Computed values

Hf2HgC [P63/mmc] was studied in DFT-PBEsol, where its net magnetic moment equals 0.00 μB/formula unit.
Within DFT-r2SCAN, NiSbAs [Pca21] is found to have a net magnetic moment of 0.00 μB/formula unit.
Within DFT-r2SCAN, LaNbSi [#129] is found to have a total magnetic moment per formula unit of 0.00 μB.
Within r2SCAN+U, ZnCoCrO4 [#115] is found to have a magnetic moment of 0.00 μB per formula unit.